Computed values

* C14H18Cl2N2 in C2: r²SCAN bandgap (r2SCAN, SOC not included) 4.07 eV
* monoclinic Ba<sub>2</sub>P<sub>6</sub>O<sub>17</sub> in P2<sub>1</sub>: r2SCAN+rVV10 net spin moment 0.00 μ_B/atom
* monoclinic osmium(VIII) oxide in C2/c: r2SCAN+rVV10 effective mass of holes in the b direction 4.5 m0, effective mass of holes at 15° to the ab-plane normal 5.4 m0, m<sub>h</sub> at 15° to [100] 7.3 m0
* La3VO5(OH)3 in P21/m: r2SCAN+U CBM effective mass 5.60 m0
* monoclinic Na<sub>2</sub>MgHfO<sub>4</sub> in P2/m: r²SCAN effective mass of holes in the a direction 1.0 m0, effective mass of holes in the b direction 5.9 m0, effective mass of holes along c* 13 m0
* trigonal YGaSi in P3m1: r²SCAN (remark: metallic, and in good metals electrons carry most of the heat) B/G 1.59, longitudinal wave speed c<sub>L</sub> 5.21 km/s, transverse sound velocity 3.05 km/s, Debye-averaged speed of sound 3.38 km/s, Debye characteristic temperature 372 K, minimum phonon thermal conductivity 0.86 W/m·K
* tetragonal TiNi<sub>4</sub>As<sub>2</sub> in P4<sub>2</sub>/mnm: r²SCAN net spin moment 0.11 μ_B/atom
* orthorhombic BaAu<sub>2</sub>Ga<sub>5</sub> in Immm: r²SCAN DOS at the Fermi level (SOC included) 0.30 per eV per atom